First-principles data

Mg3RuPd2Sn3 in P-62m
functional: r2SCAN
hyperbolic bandwidth: 0.00 eV
mean imaginary dielectric constant ε₂ due to interband transitions at wavelengths of 800 to 2500 nm: 34